DFT-r2SCAN predicts that BeCd2S2Se [I-4m2] has a lowest ω_opt(Γ) (< 0 if imaginary) of 38.42 cm⁻¹, a direction-averaged CLTE at 300 K of 6.110 ×10⁻⁶ K⁻¹, a mode-averaged Grüneisen parameter at T = 300 K of 0.724, a Cp at 300 K of 135.30 J/(mol K) and an entropy (298.15 K) of 192.06 J/(mol K).
DFT-r2SCAN gives Y3MnGaS7 [P63] a vibrational entropy at 50 K of 30 J/(mol K), a vibrational entropy at 100 K of 107 J/(mol K), a vibrational entropy at 200 K of 252 J/(mol K), a vibrational entropy at 298 K of 356 J/(mol K), a vibrational entropy at 600 K of 556 J/(mol K) and a vibrational entropy at 1000 K of 706 J/(mol K).
DFT-r2SCAN gives AgGa4Sn [C2/m] a convex hull distance ΔE_hull of 132 meV per atom, an atomisation energy per atom of 2.79 eV atom⁻¹, a D(EF) of 0.35 per eV per atom, an unrenormalized Sommerfeld coefficient γ0 of 4.98 mJ/(mol K²), a mass density of 6.74 g/cm3 and a heat of formation with spin-orbit effects included of 0.128 eV atom⁻¹.
PBEsol+DMFT gives Zr3CoAl3Sn2 (10-10) [P-62m] (18.1 Å slab) a linear specific heat coefficient γ of 24.786 mJ/(mol K²).